Nb4C3S (space group No. 194) by r²SCAN -> energy above hull 36 meV/atom, cohesive energy 7.22 eV/atom, states at Fermi level 0.34 per eV per atom, unenhanced Sommerfeld coefficient 6.40 mJ/(mol K²), density 7.35 g/cm³
PdTeI2 (space group P21/m) by PBEsol+DMFT -> electronic heat capacity coefficient γ 0.620 mJ/(mol K²)
RbVF4·2H2O (space group C2/c) by r2SCAN+U -> vibrational entropy (50 K) 30 J/(mol K), vibrational entropy (100 K) 78 J/(mol K), vibrational entropy (200 K) 164 J/(mol K), vibrational entropy (298 K) 232 J/(mol K), vibrational entropy (600 K) 380 J/(mol K), vibrational entropy (1000 K) 506 J/(mol K)
CoMgSb (space group No. 216) by PBEsol+DMFT -> electronic heat capacity coefficient γ 9.987 mJ/(mol K²)
Sm2NiGa9Ge2 (space group No. 129) by r²SCAN -> energy above hull 47 meV/atom, states at Fermi level 0.22 per eV per atom, unenhanced Sommerfeld coefficient 7.4 mJ/(mol K²), density 7.24 g/cm³
V2Mn4Ga3C3 (space group No. 15) by r²SCAN -> energy above hull 53 meV/atom, cohesive energy 4.75 eV/atom, states at Fermi level 0.46 per eV per atom, unenhanced Sommerfeld coefficient 13.2 mJ/(mol K²), density 6.74 g/cm³
V4S5Se2Te (space group No. 156) by PBEsol+DMFT -> electronic heat capacity coefficient γ 58.21 mJ/(mol K²)
NiPSe3 (space group C2/m) by r2SCAN+rVV10 -> isochoric heat capacity (50 K) 36.0 J/(mol K), isochoric heat capacity (100 K) 75.0 J/(mol K), isochoric heat capacity (200 K) 103.5 J/(mol K), isochoric heat capacity (298 K) 113.5 J/(mol K), isochoric heat capacity (600 K) 121.5 J/(mol K), isochoric heat capacity (1000 K) 123.5 J/(mol K)
ZrTiCu, thin (110)-oriented layer, about 9 Å thick, with Ag for the outermost Cu by PBEsol+DMFT -> electronic heat capacity coefficient γ 15.312 mJ/(mol K²)
Ni2Cu5Ga (space group No. 55) by r²SCAN -> energy above hull 32 meV/atom, cohesive energy 4.05 eV/atom, states at Fermi level 0.27 per eV per atom, unenhanced Sommerfeld coefficient 5.04 mJ/(mol K²), density 9.19 g/cm³
Sc3MgC (space group P63/mmc) by r²SCAN -> energy above hull 67 meV/atom, cohesive energy 4.61 eV/atom, states at Fermi level 0.38 per eV per atom, unenhanced Sommerfeld coefficient 4.50 mJ/(mol K²), density 2.73 g/cm³
amorphous Ta66N34 by r²SCAN (remark: a learned potential made the glass; some cells are partly ordered) -> vibrational entropy at 300 K 3.45 k_B per atom, zero-point energy 48.8 meV/atom
K3Na2ZnF9 (space group P-3m1) by r²SCAN -> energy above hull 45 meV/atom, cohesive energy 3.46 eV/atom, states at Fermi level 0.80 per eV per atom, unenhanced Sommerfeld coefficient 28.5 mJ/(mol K²), density 3.04 g/cm³
MgVFe4 (space group No. 216), on the lattice of MgTiFe4 by PBEsol+DMFT -> electronic heat capacity coefficient γ 85.56 mJ/(mol K²)
VCo2 (space group Fd-3m) by PBEsol+DMFT -> electronic heat capacity coefficient γ 20.754 mJ/(mol K²)
TiTa2AlC2 (space group No. 194) by PBEsol+DMFT -> electronic heat capacity coefficient γ 3.540 mJ/(mol K²)
Pd14SbAs (space group No. 38) by r²SCAN -> energy above hull 60 meV/atom, cohesive energy 4.09 eV/atom, states at Fermi level 0.82 per eV per atom, unenhanced Sommerfeld coefficient 30.9 mJ/(mol K²), density 11.43 g/cm³, formation energy with spin-orbit coupling -0.160 eV/atom
La2Rh4BiSb3 (space group No. 115) by r²SCAN -> energy above hull 16 meV/atom, cohesive energy 4.81 eV/atom, states at Fermi level 0.55 per eV per atom, unenhanced Sommerfeld coefficient 12.9 mJ/(mol K²), density 9.43 g/cm³, formation energy with spin-orbit coupling -0.837 eV/atom
Sr2YPdO6 (space group No. 225) by r²SCAN -> energy above hull 89 meV/atom, cohesive energy 5.22 eV/atom, states at Fermi level 0.44 per eV per atom, unenhanced Sommerfeld coefficient 10.4 mJ/(mol K²), density 5.60 g/cm³
La5Se7 (space group No. 12) by r2SCAN+rVV10 -> energy above hull 35 meV/atom, cohesive energy 5.65 eV/atom, states at Fermi level 0.16 per eV per atom, unenhanced Sommerfeld coefficient 4.4 mJ/(mol K²), density 5.76 g/cm³
W3MoSe8 (space group No. 187) by r2SCAN+rVV10 -> vibrational entropy (50 K) 30 J/(mol K), vibrational entropy (100 K) 107 J/(mol K), vibrational entropy (200 K) 254 J/(mol K), vibrational entropy (298 K) 360 J/(mol K), vibrational entropy (600 K) 560 J/(mol K), vibrational entropy (1000 K) 712 J/(mol K)
TaFePtPd (space group No. 119) by PBEsol+DMFT -> electronic heat capacity coefficient γ 45.28 mJ/(mol K²)
Sc5Te3 (space group No. 193) by r²SCAN -> isochoric heat capacity (50 K) 60.8 J/(mol K), isochoric heat capacity (100 K) 132.8 J/(mol K), isochoric heat capacity (200 K) 177.6 J/(mol K), isochoric heat capacity (298 K) 189.6 J/(mol K), isochoric heat capacity (600 K) 196.8 J/(mol K), isochoric heat capacity (1000 K) 198.4 J/(mol K)
Ca2IrZn (space group No. 38) by r²SCAN -> energy above hull 46 meV/atom, cohesive energy 3.57 eV/atom, states at Fermi level 0.39 per eV per atom, unenhanced Sommerfeld coefficient 3.68 mJ/(mol K²), density 5.89 g/cm³, formation energy with spin-orbit coupling -0.359 eV/atom
Rb3SrCe2S6 (space group C2/m) by r2SCAN+rVV10 -> energy above hull 0.0 meV/atom, cohesive energy 4.69 eV/atom, states at Fermi level 0.90 per eV per atom, unenhanced Sommerfeld coefficient 25.4 mJ/(mol K²), density 3.85 g/cm³
NiAu5Zn6 (space group Immm) by r²SCAN -> energy above hull 32 meV/atom, cohesive energy 2.75 eV/atom, states at Fermi level 0.27 per eV per atom, unenhanced Sommerfeld coefficient 7.6 mJ/(mol K²), density 13.27 g/cm³, formation energy with spin-orbit coupling -0.210 eV/atom
double perovskite Sr2CuOsO6 by r²SCAN -> energy above hull 14 meV/atom, cohesive energy 5.23 eV/atom, states at Fermi level 0.46 per eV per atom, unenhanced Sommerfeld coefficient 10.9 mJ/(mol K²), density 7.11 g/cm³, formation energy with spin-orbit coupling -1.969 eV/atom
MnFeCoNi (space group No. 156) by PBEsol+DMFT -> electronic heat capacity coefficient γ 19.984 mJ/(mol K²)
Sn2SbTe (space group R3m) by r2SCAN+rVV10 -> energy above hull 84 meV/atom, cohesive energy 3.12 eV/atom, states at Fermi level 0.51 per eV per atom, unenhanced Sommerfeld coefficient 4.80 mJ/(mol K²), density 6.52 g/cm³, formation energy with spin-orbit coupling -0.063 eV/atom
LaCoRhAs2 (space group P4/nmm) by r²SCAN -> energy above hull 82 meV/atom, cohesive energy 4.84 eV/atom, states at Fermi level 0.51 per eV per atom, unenhanced Sommerfeld coefficient 6.00 mJ/(mol K²), density 8.34 g/cm³
Tl2RhF6 (space group No. 225), -3% uniaxial strain along [110] by PBEsol+DMFT -> electronic heat capacity coefficient γ 23.391 mJ/(mol K²)
LaVSb3 (space group No. 57) by r2SCAN+rVV10 -> energy above hull 0.0 meV/atom, cohesive energy 4.25 eV/atom, states at Fermi level 0.40 per eV per atom, unenhanced Sommerfeld coefficient 4.70 mJ/(mol K²), density 7.13 g/cm³, formation energy with spin-orbit coupling -0.742 eV/atom